First-principles data

formula, space group, system, functional, result
trigonal ZnBeS2, "P3m1, no. 156", -1% [0001] uniaxial strain, DFT (PBEsol), atomic volume 17 Å³ per atom
GaN, -, "slab model of the (110) surface, approximately 11 Å thick, with Al on the outermost Ga sites", DFT (PBEsol), mean nearest-neighbour (NN) spacing 1.891 angstrom; thickness between the outermost atoms 9.477 angstrom; substituent–host nearest-neighbor distance in the film 1.798 angstrom
hexagonal NbTlS3, "P6_3mc, no. 186", -, hybrid DFT (HSE06), theoretical lowest direct bandgap 0.56 eV
NaYSe2, R-3m, -2.4% biaxial strain in the (0001) plane, GW (G₀W₀@PBEsol), theoretical energy gap 2.7 eV